Computed values

trigonal YZrO2N (space group No. 164) was studied in HSE, where its calculated energy band gap equals 3.2 eV.

Within r²SCAN+rVV10, trigonal Er2SiBr2 (space group No. 164) is found to have an enthalpy of formation of -1.6 eV per atom.

Within r²SCAN, PdGa5/Ge(001) is found to have an interface energy per unit area of 0.62 J m-2.

Within r²SCAN, Ag5Au (space group P4/mmm) is found to have an interband ε2 averaged over 800–2500 nm of 6.0.

Within HSE, an aluminum atom occupying a germanium lattice site adjacent to an arsenic atom occupying a germanium lattice site (AlGe–AsGe) in rutile GeO2 is found to have a pair binding energy for Al_Ge⁻ + As_Ge⁺ -> (Al_Ge–As_Ge)⁰ (> 0 is attractive) of 0.45 eV.

Within r²SCAN, monoclinic Ba5Nb5O14 (space group No. 10) is found to have a shear modulus of elasticity of 89.9 GPa, a modulus of elasticity in tension of 227 GPa, a Poisson's ratio (μ) of 0.26, a density of 6.63 g/cc, an incompressibility K of 155 GPa and a universal anisotropy index (5G_V/GR + KV/KR − 6) of 0.25.

Within r²SCAN, monoclinic Rb2CuV2O4(PO4)2 (space group No. 14) (remark: without LO-TO splitting) is found to have a highest phonon wavenumber at q = 0 (without LO–TO splitting) of 1141 1/cm.

an AlP(110)/AgI(110) heterostructure was studied in r²SCAN+rVV10 with HSE06 band edges, where its hole barrier from AlP into AgI equals 0.152 eV and its electron barrier from AgI into AlP equals 0.141 eV.

Within r²SCAN+SOC, electrons in cubic GaTaF6 (space group No. 225) (remark: The electrons are so heavy that they may hop rather than move in bands, which the calculation assumes) is found to have a thermopower S with 1e+18 carriers/cm³ at 900 K of -839 μV K⁻¹, a thermopower S with 1e+19 carriers/cm³ at 900 K of -641 μV K⁻¹, a thermopower S with 1e+20 carriers/cm³ at 900 K of -442 μV K⁻¹ and a thermopower S with 1e+21 carriers/cm³ at 900 K of -240 μV K⁻¹.

Within r²SCAN, GaAlP2 (space group I-42d) is found to have an ω_max of 476 1/cm, a zone-center wavenumber νLO of the highest longitudinal mode of 476 1/cm, an average phonon frequency ⟨ω⟩ of 280 1/cm, a ΘD from the first moment of the phonon DOS of 537 K, a widest phononic band gap of 24 1/cm and a zero-point vibrational energy of 52.1 meV per atom.

Within HSE, monoclinic Rb2U2ZrS6 (space group No. 12) is found to have a calculated energy band gap of 0.3 eV.

tetragonal Zr4PdSn (space group No. 124) was studied in r²SCAN, where its B0 equals 118 GPa.

tetragonal ordered Mg0.25Zn0.75Ag (space group No. 123) was studied in r²SCAN, where its B0 equals 96 GPa.

Within r²SCAN+rVV10, orthorhombic HfGeS3 (space group No. 62) (600 K) is found to have a lattice thermal conductivity along [010] of 4.2 W m⁻¹ K⁻¹.

Within r²SCAN+rVV10, triclinic BaCu2SnSe3S (space group No. 1) is found to have a hole effective mass at 7 degrees from the crystallographic c direction of 0.26 m₀, an effective mass of holes at an angle of 13° to [11−1] of 1.8 m₀ and an effective mass of holes at an angle of 10° to [1−10] of 4.2 m₀.

La(001) on LiYF4(112) (scheelite structure) was studied in r²SCAN+rVV10, where its interfacial distance equals 2.11 Å.